DFT results

InTe (indium monotelluride) (P6_3/mmc) by PET-OMat-S+D3(BJ) (machine-learned potential) -> volume of the conventional unit cell (Z = 4) 283.4 Å³
BiTaBr2F6 (C2) by r2SCAN+rVV10 -> volume of the unit cell (20 atoms) 370.2 Å³
TiFeH6 (R-3) by DFT-PBE -> cell volume V (hexagonal axes) 139.7 Å³, number of formula units Z 3, volume per atom 5.820 Å³
CsNaO3Pb (C2/c) by r2SCAN+rVV10 -> cell volume V 431.0 Å³, number of formula units Z 4
Br2CdI2Pb (C2/m) by PET-OMat-S+D3(BJ) (machine-learned potential) -> cell volume (Z = 2) 426.0 Å³
Cu2GaIn5P4S4 (I-42m) by MACE-MPA-0 (machine-learned potential) -> cell volume 753.4 Å³, number of atoms in the cell 32
CMo2Si2Sr (P4/mmm) by SOGGA11 -> conventional cell volume (Z = 1) 101.4 Å³
Mo5Ta3 (Im-3m) by SOGGA -> unit-cell volume 255.7 Å³, number of atoms in the cell 16
K5CuP2 (R-3m) by PET-OMat-S (machine-learned potential) -> unit-cell volume (hexagonal axes) 715.4 Å³, number of formula units Z 3
W14TaMo (I-42m) by EAM (force field) -> unit-cell volume 534.7 Å³, number of formula units Z 2, volume per atom 16.71 Å³
MnO6Sn2 (Pbcn) by r2SCAN+U -> conventional cell volume (Z = 4) 392.8 Å³
NbZn3Zr2 (P4/mmm) by DFT-PBEsol -> unit cell volume (Z = 1) 102.3 Å³
BaSrZr2O6 (Imm2) by rigid-ion Morse (force field) -> conventional cell volume (20 atoms) 290.6 Å³
InAuO2 (P63/mmc) by MACE-MPA-0 (machine-learned potential) -> cell volume V 124.5 Å³, number of formula units Z 2
BaPt3B2 (P6/mmm) by DFT-PBEsol -> conventional cell volume 88.60 Å³, number of formula units Z 1
HKO3Te (P-1) by DFT (r2SCAN) -> unit cell volume 197.3 Å³, number of atoms in the cell 12, volume per atom 16.45 Å³